DFT results

At the r2SCAN+rVV10 level, PrIn2Cl5 [Pnma] shows a specific heat at constant volume at 298 K of 0.352 J/g·K.
According to r2SCAN+rVV10, CsCl-type barium selenide has a specific heat at constant volume at 298 K of 0.227 J/g·K.
At the r2SCAN+U level, rutile-type nickel(II) fluoride shows a specific heat at constant volume at 298 K of 0.645 J/g·K.
According to r2SCAN+rVV10, Pb2PdBr6 [P21/c] has a specific heat at constant volume at 298 K of 0.219 J/g·K.
At the DFT-r2SCAN level, zincblende zinc sulphide [F-43m] shows a specific heat at constant volume at 298 K of 0.461 J/g·K.
At the DFT-r2SCAN level, LiBa2B5O10 [P21/m] shows a specific heat at constant volume at 298 K of 0.523 J/g·K.
At the DFT-r2SCAN level, thoria [Fm-3m] shows a specific heat at constant volume at 298 K of 0.232 J/g·K.
According to r2SCAN+rVV10, BaLaCuS3 (barium lanthanum copper sulfide) [Pnma] has a specific heat at constant volume at 298 K of 0.323 J/g·K.
According to r2SCAN+rVV10, Ag2HgGeTe3S [Cm] has a specific heat at constant volume at 298 K of 0.212 J/g·K.
According to DFT-r2SCAN, Ga4B6O15 [R3] has a specific heat at constant volume at 298 K of 0.623 J/g·K.
At the DFT-r2SCAN level, GaPSeS3 [P1] shows a specific heat at constant volume at 298 K of 0.469 J/g·K.
According to DFT-r2SCAN, Ag2AuAlF6 (silver gold aluminum fluoride) [C2/m] has a specific heat at constant volume at 298 K of 0.383 J/g·K.
At the r2SCAN+rVV10 level, titanium azide trichloride [P-1] shows a specific heat at constant volume at 298 K of 0.694 J/g·K.
At the DFT-r2SCAN level, uranium oxytetrafluoride [R3m] shows a specific heat at constant volume at 298 K of 0.380 J/g·K.
At the DFT-r2SCAN level, PdAu2F8 [P21/c] shows a specific heat at constant volume at 298 K of 0.353 J/g·K.